Calculations on NiMn3O8 (R-3m) with r2SCAN+U yield a Neel temperature of 29 K, a mean field temperature of 63 K, a Curie Weiss temperature of 43 K, a magnon bandwidth of 22 meV, a fastest magnon speed of 1.2 km/s and a slowest magnon speed of 0.56 km/s.
Calculations on clinopyroxene CaMnGe$_{2}$O$_{6}$ with r2SCAN+U yield a Neel temperature of 13 K, a mean field temperature of 28 K, a Curie Weiss temperature of -39 K, a magnon bandwidth of 3.5 meV, a fastest magnon speed of 1.5 km/s and a slowest magnon speed of 0.55 km/s.